Sr2InNbO6 in P21/c, (001) surface, ending in O over 2 Sr, from the bulk band edges / HSE06 / E_vac − E_CBM: -0.07 eV
kyanite-type Al2GeO5, antisite Al on the Ge sublattice (Al_Ge), 2i position, fractional coordinates 0.31, 0.29, 0.67 / r²SCAN with HSE06 band edges (remark: further charges may be stable) / zero-phonon line (ZPL) for electron capture at q = 0: 4.21 eV / E_rel (e⁻ capture at q = 0): 1.43 eV / average phonon energy for electron capture in charge state 0: 74 meV / lower bound on the electron–phonon coupling strength (Huang–Rhys S) for electron capture at defect charge 0: 19.4 / classical barrier for nonradiative electron capture in the 0 charge state: 1.34 eV / vertical emission energy for radiative electron capture by the 0 state: 2.77 eV
RhTaB in Cmcm / r2SCAN / EFG tensor eigenvalue Vzz for Ta: 4.06 ×10²¹ V/m² / Ta quadrupolar asymmetry parameter ηQ: 0.60 / magnitude of the Ta quadrupole coupling constant: 311 MHz / Ta NQR frequency ν_NQR (highest line): 64.1 MHz / EFG tensor eigenvalue Vzz for Rh: -8.74 ×10²¹ V/m² / Rh quadrupolar asymmetry parameter ηQ: 0.30
ordered ScNbSn0.25Ge0.75 in I4mm / PBEsol (remark: doubtful: the cell and its end members may not have kept one structure) / excess enthalpy over a mechanical mixture of P4/nmm ScNbGe and P4/nmm ScNbSn: 15.81 meV/atom
Fe2Cs3Br9 in P63/mmc / r²SCAN+U+rVV10 / bulk modulus B: 16 GPa
AuNi2Se3 in P-3m1 / r2SCAN / Bader volume averaged over Ni sites: 10.8 Å^3 / Bader volume averaged over Au sites: 22.1 Å^3 / Bader volume averaged over Se sites: 21.3 Å^3
DyAsS in Pnma, holes / r²SCAN with spin–orbit coupling (remark: The undoped crystal's own electrons and holes change the coefficient by 10 μV/K or more up to 10¹⁹ per cm³ at 300 K, up to 10¹⁹ at 600 K and up to 10²⁰ at 900 K, and the second set's often at heavier doping and lower temperature too. Those values, of which some even have their sign reversed, hang on the gap, and on giving electrons and holes the same relaxation time. r2SCAN usually makes a gap too narrow. In the DFT code and without spin-orbit coupling, HSE06 gives these bands a gap of 0.03 eV) / maximum S²σ/τ at 300 K for abs(S) ≥ 100 μV/K: 7.6 ×10¹⁰ W/(m K² s) / maximum S²σ/τ at 900 K for abs(S) ≥ 100 μV/K: 76 ×10¹⁰ W/(m K² s)
otavite (CdCO3) in R-3c / r2SCAN / formation energy from the elements: -1.51 eV/atom; vs experiment: formation enthalpy -751.9 kJ/mol (hexagonal, 298 K)